Computed values

| Compound | Space group | Theory | Result |
|---|---|---|---|
| rhombohedral Pb3Ta4O13 | R3m | DFT (PBE) | volume of the unit cell (hexagonal axes, 60 atoms) 912.6 Å³ |
| monoclinic Ga2S2Te | Cc | HSE06 hybrid DFT | unit cell volume (20 atoms) 527.4 Å³; volume per atom 26.37 Å³ |
| TlSeS | P21/c | r2SCAN meta-GGA | cell volume V (Z = 4) 356.6 Å³ |
| monoclinic Gd(SH)2Br | P21/m | r2SCAN+rVV10 | volume of the unit cell 234.0 Å³; number of formula units Z 2 |